Within DFT (r2SCAN), the (110) Zr₂OsPtSb₂ surface in I4̄2d, no. 122 is found to have a surface ionization energy of 4.1 eV.
Ge₂Sn₄SiC in Amm2, no. 38 (+0.8% [100] uniaxial strain) was studied in PET-MAD-S 1.6 (machine-learned potential) (remark: without LO-TO splitting), where its highest zone-center phonon equals 519 cm-1.